First-principles data

Q: What does r2SCAN+rVV10 give for cesium zirconium selenide (Cs4Zr3Se14) (C2/c, no. 15)?
A: The total spin moment is 0.00 μB/formula unit.

Q: What does r2SCAN+U give for AcV3(BO3)4 (R3, no. 146)?
A: The net moment is 6.0 μB/formula unit.

Task: estimate the r2SCAN+rVV10 result for ZnSbO2Cl (P21/m).
Answer: magnetic moment 0.00 μB/formula unit

Task: estimate the DFT (r2SCAN) result for intermetallic SrAuSn3 (I4mm, no. 107).
Answer: magnetic moment per formula unit 0.00 μB

Task: estimate the r2SCAN+rVV10 result for sodium silver antimonide (Na2AgSb) (P63/mmc, no. 194).
Answer: total spin moment 0.00 μB/formula unit

Task: estimate the DFT (r2SCAN) result for antiperovskite Ca3TlN.
Answer: magnetic moment per formula unit 0.00 μB

Task: estimate the DFT (r2SCAN) result for Eu4MgC3P2 (C2, no. 5) (remark: the magnetic order is undecided).
Answer: magnetic moment per formula unit 28.0 μB

Q: What does r2SCAN+rVV10 give for intermetallic LiRuGaSn (F-43m, no. 216)?
A: The total magnetic moment is 0.00 μB per formula unit.

Q: What does DFT (r2SCAN) give for bismuth iridium telluride (Bi2IrTe5) (P-1, no. 2)?
A: The net moment is 0.00 μB/formula unit.

Q: What does DFT (r2SCAN) give for rhodium palladium hydride (RhPd2H5) (P3m1, no. 156)?
A: The magnetic moment is 0.00 μB per formula unit.

Q: What does DFT (r2SCAN) give for NaLaPdO3 (C2/m)?
A: The total magnetic moment per formula unit is 0.00 μB.

Task: estimate the DFT (PBE) result for intermetallic LaNi2Al3 (Cmcm, no. 63).
Answer: net magnetic moment 0.00 μB per formula unit